Calculated properties

PET-OMAD-S (machine-learned potential) run on TiSi2C3 [Pmm2] finished: lowest Γ-point phonon frequency excluding acoustic modes (imaginary reported as negative) = 126.5 cm^-1
SevenNet-l3i5 (machine-learned potential) run on AlNiP [P6_3/mmc] finished: lowest Γ-point phonon frequency excluding acoustic modes (imaginary reported as negative) = -135.6 cm^-1
DFT (PBEsol) run on Mg2Cd2STe3 [Cm], P = 1 GPa finished: lowest Γ-point phonon frequency excluding acoustic modes (imaginary reported as negative) = 30.06 cm^-1
r2SCAN meta-GGA run on HfV2N [P4/nmm] finished: lowest Γ-point phonon frequency excluding acoustic modes (imaginary reported as negative) = 80.60 cm^-1
EAM (force field) run on FeCo3Pt3 [Cm] finished: lowest Γ-point phonon frequency excluding acoustic modes (imaginary reported as negative) = 64.96 cm^-1
HISS run on La4O [Pm-3m] finished: lowest Γ-point phonon frequency excluding acoustic modes (imaginary reported as negative) = 76.28 cm^-1
HSEsol run on KIn4 [I4/mmm] finished: lowest Γ-point phonon frequency excluding acoustic modes (imaginary reported as negative) = 41.08 cm^-1
DFT (PBEsol) run on In3BN3P [P3m1], under biaxial strain of -2% in the (11-20) plane finished: lowest Γ-point phonon frequency excluding acoustic modes (imaginary reported as negative) = 52.97 cm^-1
PET-OMat-S (machine-learned potential) run on infinite-layer LaNiO2, under biaxial strain of -0.8% in the (001) plane finished: lowest Γ-point phonon frequency excluding acoustic modes (imaginary reported as negative) = -62.86 cm^-1
r2SCAN meta-GGA run on Pt7Ag [Fm-3m], in the Pt7Ni lattice finished: lowest Γ-point phonon frequency excluding acoustic modes (imaginary reported as negative) = 94.86 cm^-1
PET-OMAD-S (machine-learned potential) run on Y2CuIn [Fm-3m] finished: lowest Γ-point phonon frequency excluding acoustic modes (imaginary reported as negative) = 42.67 cm^-1
HSE06 hybrid DFT run on NaAlS2 [P-3m1] finished: lowest Γ-point phonon frequency excluding acoustic modes (imaginary reported as negative) = 130.4 cm^-1
PBEsol+D3(BJ) run on SrCuP [F-43m] finished: lowest Γ-point phonon frequency excluding acoustic modes (imaginary reported as negative) = 83.48 cm^-1
DFT-LDA run on Co2AlSi [Fm-3m] finished: lowest Γ-point phonon frequency excluding acoustic modes (imaginary reported as negative) = 232.0 cm^-1
DFT (PBEsol) run on tetragonal Heusler FeRh2Sb finished: lowest Γ-point phonon frequency excluding acoustic modes (imaginary reported as negative) = 116.4 cm^-1
GFN1-xTB (tight binding) run on In4P3As [R-3m] finished: lowest Γ-point phonon frequency excluding acoustic modes (imaginary reported as negative) = 88.26 cm^-1
HSE06 hybrid DFT run on PdTe5 [P2/m], [100], [010] shear strain component = +1.8% finished: lowest Γ-point phonon frequency excluding acoustic modes (imaginary reported as negative) = 43.03 cm^-1
DFT (PBEsol) run on HfTi2PtAu2Al3 [Amm2] finished: lowest Γ-point phonon frequency excluding acoustic modes (imaginary reported as negative) = 85.87 cm^-1
PET-MAD-S 1.6 (machine-learned potential) run on CdGeP2 [I-42d], in the CdGeAs2 lattice finished: lowest Γ-point phonon frequency excluding acoustic modes (imaginary reported as negative) = 71.66 cm^-1
DFT (PBEsol) run on BaSr2Tl3S3Cl3 [Cm], under biaxial strain of -2% in the (001) plane finished: lowest Γ-point phonon frequency excluding acoustic modes (imaginary reported as negative) = 43.88 cm^-1, orientationally averaged electronic relative permittivity εr,∞ = 4.704, orientationally averaged refractive index in the long-wavelength limit = 2.169
r2SCAN meta-GGA run on BaAu2Ga2 [I4/mmm], +1.5% uniaxial strain along [001] finished: lowest Γ-point phonon frequency excluding acoustic modes (imaginary reported as negative) = 56.07 cm^-1
DFT (PBEsol) run on Rb2ZnO2 [I4/mmm] finished: lowest Γ-point phonon frequency excluding acoustic modes (imaginary reported as negative) = 60.88 cm^-1, orientationally averaged electronic relative permittivity εr,∞ = 2.975, isotropic average of the lattice thermal conductivity tensor at room temperature = 2.060 W m-1 K-1, phonon thermal conductivity κph in the plane normal to c at room temperature = 1.800 W m-1 K-1, c-axis κ_lat at room temperature = 2.581 W m-1 K-1, orientation-averaged phonon thermal conductivity at room temperature for isotopically pure material = 2.071 W m-1 K-1
DFT (PBEsol) run on MgHgSe2 [P-4m2], +3.6% (001) biaxial strain, out-of-plane dimension fixed finished: lowest Γ-point phonon frequency excluding acoustic modes (imaginary reported as negative) = 44.75 cm^-1
HSE06 hybrid DFT run on MgZr2Rh [P4mm], P = 4.5 GPa finished: lowest Γ-point phonon frequency excluding acoustic modes (imaginary reported as negative) = 135.3 cm^-1
PET-OMAD-S (machine-learned potential) run on Cd3Pt4Li [I4/mmm] finished: lowest Γ-point phonon frequency excluding acoustic modes (imaginary reported as negative) = 67.46 cm^-1
DFT (PBEsol) run on Sc4PdAg3 [P4/mmm] finished: lowest Γ-point phonon frequency excluding acoustic modes (imaginary reported as negative) = 60.08 cm^-1, e-ph resistivity at room temperature (I ∥ ab) = 21.16 micro-ohm cm, phonon-limited electrical resistivity ρc at room temperature = 23.36 micro-ohm cm, electron-phonon interaction constant lambda = 0.388, conduction-electron mean free path at room temperature = 4.804 nm
r2SCAN meta-GGA run on YNi4Ga [Cmmm], in the YNi4Si lattice finished: lowest Γ-point phonon frequency excluding acoustic modes (imaginary reported as negative) = 113.2 cm^-1
r2SCAN+rVV10 run on HfSnSe2Te2 [P-3m1] finished: lowest Γ-point phonon frequency excluding acoustic modes (imaginary reported as negative) = 15.97 cm^-1
HSE06 hybrid DFT run on sanmartinite (ZnWO4), +2% strain applied along the [010] axis finished: lowest Γ-point phonon frequency excluding acoustic modes (imaginary reported as negative) = 79.87 cm^-1
SevenNet-l3i5 (machine-learned potential) run on TiRhAl4 [Cmmm] finished: lowest Γ-point phonon frequency excluding acoustic modes (imaginary reported as negative) = 82.61 cm^-1
GFN1-xTB (tight binding) run on Sn2PbSi5 [P-42m], uniaxial ε_[001] = -2.25%, ε⊥ = 0 finished: lowest Γ-point phonon frequency excluding acoustic modes (imaginary reported as negative) = 11.81 cm^-1
SevenNet-l3i5 (machine-learned potential) run on NbRh2Hg [I4/mmm], under biaxial strain of +1% in the (001) plane (remark: doubtful: it relaxed to a cell whose proportions differ from the given one's by over 8%) finished: lowest Γ-point phonon frequency excluding acoustic modes (imaginary reported as negative) = -59.29 cm^-1